Calculated properties

* barium strontium magnesium arsenide (BaSrMgAs₂) in Cmc2₁, No. 36: ensemble Monte Carlo (on r2SCAN's valleys corrected by HSE06) electron velocity roll-off from the peak field Ep to 2E_p 25 %, peak electron drift velocity 1.17 10⁷ cm/s, electric field to reach 90% of the maximum electron drift velocity 47 kV/cm, μe along the field (Monte Carlo) 240 cm²/Vs, threshold field Eth for peak electron velocity 63 kV/cm, average electron energy at 100 kV/cm 0.409 eV
* magnesium zinc phosphide (Mg₂ZnP₂) in P3m1, No. 156: ensemble Monte Carlo (on r2SCAN's valleys corrected by HSE06) (remark: with couplings borrowed from higher states) electron velocity roll-off from the peak field Ep to 2E_p 20 %, peak electron drift velocity 1.193 10⁷ cm/s, electric field to reach 90% of the maximum electron drift velocity 91 kV/cm, μe along the field (Monte Carlo) 200 cm²/Vs, threshold field Eth for peak electron velocity 140 kV/cm, average electron energy at 100 kV/cm 0.112 eV
* ordered Cd₀.₅Zn₀.₅Te in I-42d, No. 122: ensemble Monte Carlo (on r2SCAN's valleys corrected by HSE06) electron velocity roll-off from the peak field Ep to 2E_p 31 %, peak electron drift velocity 1.46 10⁷ cm/s, electric field to reach 90% of the maximum electron drift velocity 10 kV/cm, μe along the field (Monte Carlo) 1400 cm²/Vs, threshold field Eth for peak electron velocity 13 kV/cm, average electron energy at 100 kV/cm 1.105 eV
* ordered Mg₀.₅Zn₀.₅Se in Pmn2₁, No. 31: ensemble Monte Carlo (on r2SCAN's valleys corrected by HSE06) electron velocity roll-off from the peak field Ep to 2E_p 29 %, peak electron drift velocity 1.84 10⁷ cm/s, electric field to reach 90% of the maximum electron drift velocity 41 kV/cm, μe along the field (Monte Carlo) 540 cm²/Vs, threshold field Eth for peak electron velocity 54 kV/cm, average electron energy at 100 kV/cm 0.830 eV